Computed values

SiAs4Te7 in P-3m1, trigonal was studied in r²SCAN+rVV10 shifted to the HSE06 gap, where its RI at 589 nm (polarization ⊥ c) equals 4.57 and its refractive index for 589 nm light polarised parallel to the c-axis equals 5.59.
Within r²SCAN+U+rVV10 shifted to the HSE06 gap, V2NiF12 in P-1, triclinic is found to have a n(589 nm) at 34° from c of 1.87, a 589 nm refractive index along an indicatrix axis inclined at 28° to a of 1.90 and a refractive index at 589 nm in a direction 34° from the b axis of 1.92.
Co3Cd2O8 in P-1, triclinic was studied in r²SCAN+U shifted to the HSE06 gap, where its n(589 nm) at 16° from c equals 2.75, its 589 nm refractive index along an indicatrix axis inclined at 4° to a equals 3.09 and its refractive index n for 589 nm light polarised nearly perpendicular to (010) equals 3.19.
RbNaSe in P4/nmm was studied in r²SCAN+rVV10 shifted to the HSE06 gap, where its RI at 589 nm (polarization ⊥ c) equals 2.01 and its refractive index for 589 nm light polarised parallel to the c-axis equals 2.04.
AlBiGeO5 in C2/c, monoclinic was studied in r²SCAN shifted to the HSE06 gap, where its 589 nm refractive index along an indicatrix axis inclined at 16° to a equals 2.08, its refractive index at 589 nm for light polarized along b equals 2.13 and its n(589 nm) at 39° from c equals 2.13.
Within r²SCAN+rVV10 shifted to the HSE06 gap, C24H40N2O4 in P-1 is found to have a refractive index at 589 nm in a direction 40° from the b axis of 1.56, a 589 nm refractive index along an indicatrix axis inclined at 29° to a of 1.70 and a n(589 nm) at 34° from c of 1.72.
NH5FeP3O10 in C2/c, monoclinic was studied in r²SCAN+U shifted to the HSE06 gap, where its refractive index along the a axis at 589 nm equals 1.59, its refractive index at 589 nm for light polarized along b equals 1.62 and its refractive index at 589 nm normal to the ab plane equals 1.65.
Within r²SCAN+rVV10 shifted to the HSE06 gap, C34H42Cl2N2 in P-1, triclinic is found to have a refractive index at 589 nm in a direction 42° from the b axis of 1.62, a 589 nm refractive index along an indicatrix axis inclined at 34° to a of 1.74 and a n(589 nm) at 35° from c of 1.82.
Within r²SCAN+rVV10 shifted to the HSE06 gap, PuMnTlS3 in P2_1/m, monoclinic is found to have a 589 nm refractive index along an indicatrix axis inclined at 37° to a of 2.36, a n(589 nm) at 50° from c of 2.66 and a refractive index at 589 nm for light polarized along b of 2.68.
Within r²SCAN shifted to the HSE06 gap, NbAc2KO6 in C2/m, monoclinic is found to have a n(589 nm) at 28° from c of 1.95, a refractive index at 589 nm for light polarized along b of 1.97 and a 589 nm refractive index along an indicatrix axis inclined at 12° to a of 1.98.
brannerite-type MgV2O6 in C2/m was studied in r²SCAN+rVV10 shifted to the HSE06 gap, where its index of refraction at 589 nm almost perpendicular to the ab-plane equals 2.04, its refractive index at 589 nm for light polarized along b equals 2.12 and its 589 nm refractive index along an indicatrix axis inclined at 4° to a equals 2.27.
Within r²SCAN shifted to the HSE06 gap, double perovskite IrSm2NaO6 is found to have a 589 nm refractive index along an indicatrix axis inclined at 58° to a of 0.95, a refractive index at 589 nm for light polarized along b of 1.82 and a n(589 nm) at 25° from c of 2.72.